| Formula | Space group | Method | Remark | Result |
|---|---|---|---|---|
| orthorhombic Y2ZnAl3 intermetallic | Fmmm, no. 69 | DFT-r2SCAN | - | total magnetic moment 0.00 μB per formula unit |
| triclinic HgHfO3 (mercury hafnium oxide) | P-1, no. 2 | DFT-HSE06 | - | total spin moment 0.00 μB per formula unit |
| tetragonal Mn2CoFe intermetallic | P4/mmm, no. 123 | DFT-PBEsol | other calculations of this phase find no net moment | total spin moment per formula unit 6.95 μB |
| rhombohedral Sc5U3S8 (scandium uranium sulfide) | R-3m, no. 166 | r²SCAN+rVV10 | - | total magnetic moment 8.3 μB per formula unit |
| orthorhombic Y2CrTaO7 (yttrium chromium tantalum oxide) | Imma, no. 74 | r²SCAN+U | the magnetic order is undecided | net moment 3.00 μB/formula unit |
| alpha-Sr2CrO4 | I4/mmm, no. 139 | DFT (LDA) | other calculations of this phase find no net moment | magnetic moment per formula unit 1.87 μB |
| tetragonal Ti2VCuN (titanium vanadium copper nitride) | P4/mmm, no. 123 | DFT-r2SCAN | - | magnetic moment 0.00 μB/formula unit |
| CrVO5 | Pmn21 | r²SCAN+U | the magnetic order is undecided | total magnetic moment 1.00 μB per formula unit |
| tetragonal strontium bismuth tantalate | I4/mmm, no. 139 | DFT-r2SCAN | - | total magnetic moment 0.00 μB per formula unit |
| tetragonal Ta5C4N | I4/m, no. 87 | DFT-r2SCAN | - | total magnetic moment per formula unit 0.00 μB |
| trigonal VReS4 (vanadium rhenium sulfide) | P-3m1, no. 164 | DFT (LDA) | - | magnetic moment 0.00 μB per formula unit |
| Ni13In9 | C2/m | DFT-r2SCAN | - | total magnetic moment per formula unit 0.00 μB |
| orthorhombic AuSi (gold silicide) | Cmcm, no. 63 | DFT-r2SCAN | - | total spin moment per formula unit 0.00 μB |
| tetragonal Fe4Mn intermetallic | I4/mmm, no. 139 | DFT-PBEsol | another spin order may be lower | magnetic moment per formula unit 9.35 μB |
| monoclinic Cu2GeF8 | C2/m, no. 12 | r²SCAN+rVV10 | - | magnetic moment 0.00 μB/formula unit |
| hexagonal CrPdP (chromium palladium phosphide) | P-62m, no. 189 | DFT-PBEsol | - | total magnetic moment 2.99 μB per formula unit |